## strontium orthoplumbate (Pbam, no. 55)
r2SCAN results
volume of the conventional unit cell (14 atoms): 219.5 Å³

## ZnRhF7 (Imma)
r2SCAN results
unit-cell volume: 523.8 Å³
number of atoms in the cell: 36

## CuPdRhZr (Pmmm, no. 47)
r2SCAN results
cell volume (Z = 1): 60.22 Å³

## Pb2Cl3F (C2, no. 5)
HSE06 results
cell volume V: 336.4 Å³
number of atoms in the cell: 12

## PtZr4Si4 (C2/m, no. 12)
PBEsol results
unit cell volume (18 atoms): 304.3 Å³

## Al10Ru2Hf (Cmcm, no. 63)
r2SCAN results
unit cell volume (52 atoms): 807.6 Å³

## NiCoTa2Ti4 (P4/mmm, no. 123)
PBEsol results
unit cell volume (8 atoms): 119.2 Å³
volume per atom: 14.90 Å³

## WMoCuAl5 (P4/mmm)
EAM (force field) results
unit-cell volume: 129.3 Å³
number of atoms in the cell: 8

## MgAgAsS4 (I-4, no. 82)
AM05 results
unit cell volume: 310.6 Å³
number of atoms in the cell: 14

## Zn4Pt4RhIr3Mg4 (P-43m, no. 215)
PBEsol results
unit cell volume: 226.4 Å³
number of atoms in the cell: 16

## VK2Cl6 (I4/mmm, no. 139)
r²SCAN+U results
conventional cell volume (Z = 2): 465.5 Å³

## TiAl3-type Ga3Ta
PBEsol results
cell volume: 123.2 Å³
number of formula units Z: 2

## rubidium tetrahydridoborate (P42/nmc, no. 137)
r2SCAN results
conventional cell volume: 165.7 Å³
number of formula units Z: 2
volume per atom: 13.81 Å³

## Cs3RbAu4O4 (Imm2)
PBEsol results
unit cell volume: 612.1 Å³
number of formula units Z: 2

## caesium magnesium chloride (R-3m, no. 166)
PBEsol+D3(BJ) results
cell volume (hexagonal axes): 1150 Å³
number of formula units Z: 9

## Ca2HBr2F (P-4m2, no. 115)
r²SCAN+rVV10 results
unit cell volume (6 atoms): 117.4 Å³

## Sn3Ge2Pb7 (Cm)
HSE06 results
conventional cell volume: 881.8 Å³
number of atoms in the cell: 24

## Cr7W6 (R-3m, no. 166)
PET-OMat-S (machine-learned potential) results
unit cell volume (hexagonal axes): 537.2 Å³
number of formula units Z: 3

## AlGa3As4 (Pmm2, no. 25)
GFN1-xTB (tight binding) results
volume of the unit cell: 187.2 Å³
number of formula units Z: 1
volume per atom: 23.40 Å³

## AgK3Rb2O2Te (Pmm2, no. 25)
SevenNet-0 (machine-learned potential) results
unit cell volume (9 atoms): 291.3 Å³
volume per atom: 32.36 Å³

## MoNa3O4 (P2/c, no. 13)
r²SCAN+U results
unit-cell volume (16 atoms): 189.1 Å³

## Rh4Sc5Lu (P4/mmm, no. 123)
r2SCAN results
unit cell volume: 187.2 Å³
number of formula units Z: 1
volume per atom: 18.72 Å³

## NiLiC2O6 (R-3, no. 148)
PET-OMat-S (machine-learned potential) results
unit cell volume (hexagonal axes): 288.6 Å³
number of formula units Z: 3
volume per atom: 9.620 Å³

## Bi3LaO6 (Cm, no. 8)
r²SCAN+rVV10 results
volume of the unit cell: 1418 Å³
number of formula units Z: 8

## B6P2AsSb3 (P3m1, no. 156)
PBEsol results
unit-cell volume (12 atoms): 179.4 Å³

## Li3NaS2 (P21/m, no. 11)
r²SCAN+rVV10 results
unit cell volume: 186.8 Å³
number of formula units Z: 2

## Co6V2NbTi3CaNaSb8 (Pm, no. 6)
r2SCAN results
unit cell volume: 421.1 Å³
number of formula units Z: 1
volume per atom: 19.14 Å³

## AlPtCa (P4/nmm, no. 129)
MACE-MPA-0 (machine-learned potential) results
unit cell volume: 128.1 Å³
number of atoms in the cell: 6

## chalcopyrite AlGaAs2
PBEsol results
unit cell volume: 365.3 Å³
number of formula units Z: 4

## CdCs2GeO4 (I-4, no. 82)
HSE06 results
unit cell volume: 317.2 Å³
number of atoms in the cell: 16
volume per atom: 19.82 Å³

## CdRhH6 (R-3)
vdW-DF-C09 results
volume of the unit cell (hexagonal axes): 191.4 Å³
number of formula units Z: 3

## BeP (C2/m, no. 12)
r2SCAN results
unit cell volume (Z = 4): 119.2 Å³